Computed values

monoclinic K(H3PO4)(H2PO4) [P21/c] by r2SCAN → isochoric specific heat at 298 K 0.861 J/(g K)
rhombohedral tricalcium silicate by r2SCAN → isochoric specific heat at 298 K 0.735 J/(g K)
monoclinic DyTiO3Cl [C2/m] by r2SCAN → isochoric specific heat at 298 K 0.405 J/(g K)
monoclinic MgBr2·2H2O [C2/m] by r²SCAN+rVV10 → isochoric specific heat at 298 K 0.673 J/(g K)
monoclinic Ag2MgMnO4 [P2/m] by r²SCAN+U → isochoric specific heat at 298 K 0.427 J/(g K)
monoclinic TaOBr2Cl [C2/m] by r²SCAN+rVV10 → isochoric specific heat at 298 K 0.285 J/(g K)
monoclinic Sm2SCl4 [C2/c] by r2SCAN → isochoric specific heat at 298 K 0.347 J/(g K)
Ag2In2SeS3 [C2] by r²SCAN+rVV10 → isochoric specific heat at 298 K 0.300 J/(g K)
Ba2Zn2P2O [C2/m] by r2SCAN → isochoric specific heat at 298 K 0.336 J/(g K)
wurtzite beryllium oxide by r2SCAN → isochoric specific heat at 298 K 1.00 J/(g K)
triclinic Tl2Mn(H2P2O7)2·2H2O [P-1] by r²SCAN+U → isochoric specific heat at 298 K 0.505 J/(g K)
tetragonal Zr2Ni2GaBi [I-42d] by r2SCAN → isochoric specific heat at 298 K 0.244 J/(g K)